Simulation summary

1. AgZrO(PO₄) (No. 15): r2SCAN + spin-orbit coupling valence spin splitting 0.00 meV, valence spin splitting coefficient α 0.00 eV Å, conduction spin splitting 0.00 meV, conduction spin splitting coefficient α 0.00 eV Å
2. Mo₀.₅W₀.₅Se₂/platinum disulfide van der Waals heterostructure: r2SCAN+rVV10 with HSE06 band edges electron barrier from the lower sheet into the upper 0.520 eV
3. normal spinel Mg2TiO4 (Fd-3m), temperature: 300: r2SCAN+U lattice thermal conductivity along c at 300 K by the Boltzmann equation in r2SCAN+U 28.50 W/(m K), rise in the lattice thermal conductivity in r2SCAN+U at 300 K with one isotope of each element 2.4 %
4. Y₂CoCu₃Ga₄ (No. 115): r2SCAN field gradient Vzz (Y) 2.10 ×10²¹ V/m², field gradient's asymmetry (Y) 0.72, field gradient Vzz (Co) -0.75 ×10²¹ V/m², field gradient's asymmetry (Co) 0.00, quadrupole coupling size (Co) 7.63 MHz, highest NQR line (Co) 1.64 MHz
5. Hf₂MnAl₃ (No. 166): r2SCAN quadrupole coupling size (Mn) 7.50 MHz, highest NQR line (Mn) 2.22 MHz, field gradient Vzz (Al) -1.74 ×10²¹ V/m², field gradient's asymmetry (Al) 0.16, quadrupole coupling size (Al) 6.18 MHz, highest NQR line (Al) 1.84 MHz
6. KCuO (I4/mmm): r2SCAN density 3.37 g/cm³, energy above competing phases -60 meV/atom, cohesive energy 3.61 eV/atom; vs experimental value: KCuO (KAgO type, I-4m2): density 3.32 g/cm³ (X-ray density)
7. Co₆Ga (No. 148): r2SCAN density 8.96 g/cm³, cohesive energy 4.47 eV/atom, states at Fermi level 0.64 per eV per atom
8. BaCa₂MgSi₂O₈ (No. 147), silicon monovacancy (V_Si): r2SCAN with HSE06 band edges unpaired electrons (charge -4) 0.00
9. Ni(001) on Si-ended La2SiO5(010) (X1 oxyorthosilicate structure): r2SCAN+rVV10 (remark: this method failed a lab check: a work of adhesion's change between two substrates) work of separation 1.21 J/m², work of adhesion (at most twice the metal's surface energy) 1.21 J/m², contact angle 126 degrees
10. BaSr₂AlO₄F (No. 140), hole trapped by its own lattice distortion: r2SCAN trapping energy 0.69 eV, level above valence band 1.96 eV, distortion energy 1.27 eV
11. TlNO₂ (No. 152): r2SCAN formation energy -0.43 eV/atom; vs experimental value: TlNO2 (cubic, Pm-3m): formation enthalpy -142 kJ/mol (298 K)
12. AsPTe₃ (No. 12): r2SCAN+D3(BJ) formation energy 0.11 eV/atom
13. GaAlN2 (Cm), -1.6% biaxial strain in the (001) plane: r2SCAN longest distance from Al to its first shell of neighbours 1.896 Å, strain normal to the (001) plane 1.136 %
14. Li(H₂SeO₃)(HSeO₃) (No. 7), r2SCAN-optimized structure: evGW0 theoretical band gap 7.63 eV; vs experimental value: optical gap 4.9 eV (single crystal, 298 K, approximate value, optical absorption edge)
15. SrSc₂F₈ (No. 12), lanthanum atom occupying a strontium lattice site (La_Sr), growth conditions most conducive to defect formation: r2SCAN with HSE06 band edges (remark: further charges may be stable) formation energy with Fermi level in mid gap -2.73 eV
16. Cs₃SbF₆ (No. 146): r2SCAN energy above hull 49 meV/atom, cohesive energy 3.78 eV/atom, density 4.48 g/cm³, formation energy with spin-orbit coupling -2.788 eV/atom
17. M-YTaO4 (C2/c): r2SCAN strongest infrared line 547 cm-1, strongest infrared line's intensity 1251 km/mol, total infrared intensity 6039 km/mol, highest polar longitudinal frequency 834 cm-1
18. Pb₂MnWO₆ (No. 225): r2SCAN+U mean Bader basin volume (Pb) 20.1 Å³, mean Bader basin volume (Mn) 9.0 Å³, mean Bader basin volume (W) 8.2 Å³, mean Bader basin volume (O) 12.6 Å³
19. C5H4 (I-42m): r2SCAN+rVV10 volume 6.1 Å³/atom
20. Be₂PI (No. 122): HSE06 theoretical band gap 2.52 eV
21. non-crystalline La₂O₃-SiO₂ (31.9 mol% SiO₂, balance La₂O₃): r2SCAN+rVV10 (remark: a learned potential made the glass; this method failed its lab check; its conductivities tend to be low) Allen-Feldman thermal conductivity at 300 K 0.691 W/(m K), thermal diffusivity at 300 K 0.331 mm²/s
22. BaGe₂ (001) surface (No. 62), terminated by Ba over 2 Ge: r2SCAN outer atoms move out from slab middle (Ba) -0.21 Å
23. NbPdCu4 (F-43m): HSE06 lowest optical phonon at the zone centre (negative if imaginary) 92.03 cm⁻¹
24. V2CAs (P63/mmc), (10-11) surface, ending in As over V and C: r2SCAN work function 4.73 eV
25. BaAg₂CuF₈ (No. 82): r2SCAN log moment slope with log volume 0.26, hydrostatic bulk modulus 60.0 GPa
26. CsVN₂ (No. 227): r2SCAN bulk modulus 116 GPa
27. Nb₂Ru (No. 164): MS2 density of states within about 0.2 eV of the Fermi level 0.441 states/eV per atom
28. La₄Bi₂SbN₂ (No. 12): r2SCAN+rVV10 elastic constant (C46) 5.8 GPa
29. cordierite (Mg₂Al₄Si₅O₁₈), antisite aluminum on the silicon sublattice (Al_Si), site at 0 0 0.25, multiplicity 4, Wyckoff letter a: r2SCAN with HSE06 band edges (remark: further charges may be stable) transition level above valence band (0/-1) 2.27 eV, transition level below conduction band (0/-1) 4.45 eV
30. KZnSb (No. 194): LDA formation energy -0.39 eV/atom
31. Ag₂MnGeSe₄ (No. 31): r2SCAN+rVV10 shifted to the HSE06 gap refractive index at 589 nm (along a) 2.69, refractive index at 589 nm (along b) 3.17, refractive index at 589 nm (along c) 3.07
32. Sr₂MgWO₆ (No. 225): r2SCAN nearest neighbours (W–O) 1.91 Å, nearest neighbours (Mg–O) 2.04 Å, nearest neighbours (Sr–O) 2.80 Å